Computed values

Within GGA-PBEsol, rhombohedral NiPd in R-3m, no. 166 is found to have a cell volume (hexagonal axes) of 76.46 Å³ and a number of formula units Z of 3.

orthorhombic Sc3CSb in Cmcm, no. 63 was studied in r²SCAN, where its cell volume equals 380.2 Å³ and its number of atoms in the cell equals 20.